formula & symmetry & method & result \\
\hline
CaMg & Pm-3m & MEAM (force field) & volume of the unit cell (2 atoms) 60.71 Å³ \\
orthorhombic perovskite KNbO3 & - & DFT-PBEsol & volume of the conventional unit cell (Z = 2) 128.3 Å³ \\
VWSi4 & Cmmm, no. 65 & MACE-MPA-0 (machine-learned potential) & cell volume V (Z = 2) 157.9 Å³ \\
Ti2MnCo & Fm-3m, no. 225 & DFT-r2SCAN & conventional cell volume (16 atoms) 206.2 Å³ \\
AuGaSe2 & P3m1, no. 156 & DFT-PBE & cell volume V 106.7 Å³; number of formula units Z 1 \\
K2CaMgSb2 & Ibam, no. 72 & DFT-PBE & unit-cell volume 865.2 Å³; number of atoms in the cell 24 \\
rock-salt InAs & - & TPSS & volume of the unit cell 186.5 Å³; number of formula units Z 4 \\
Ga2PAs & Cm, no. 8 & CHGNet 0.3.0+D3(BJ) (machine-learned potential) & unit-cell volume 510.0 Å³; number of atoms in the cell 24; volume per atom 21.25 Å³ \\
CaPbSeS & P4mm & DFT-PBEsol & volume of the conventional unit cell (Z = 2) 205.3 Å³ \\
TaVW4Mo2 & P-4m2 & r2SCAN+D3(BJ) & volume of the unit cell (8 atoms) 124.2 Å³; volume per atom 15.53 Å³ \\
Fe13Si3 & Pm-3m, no. 221 & DFT-r2SCAN & cell volume 181.0 Å³; number of atoms in the cell 16 \\
LiCa3YMg3SeS7 & R3m & DFT-r2SCAN & unit cell volume (hexagonal axes, Z = 3) 991.2 Å³; volume per atom 20.65 Å³ \\
Sr3CoPtO6 & C2/c, no. 15 & r2SCAN+U & volume of the unit cell 598.4 Å³; number of atoms in the cell 44 \\
HgWI6 & P-1 & r2SCAN+rVV10 & volume of the unit cell (Z = 6) 1907 Å³ \\
KIrS2 & R3m & DFT-HSE06 & unit cell volume (hexagonal axes) 241.0 Å³; number of formula units Z 3 \\
Ca2BiSbO6 & R-3, no. 148 & DFT-r2SCAN & volume of the conventional unit cell (hexagonal axes) 422.4 Å³; number of atoms in the cell 30; volume per atom 14.08 Å³ \\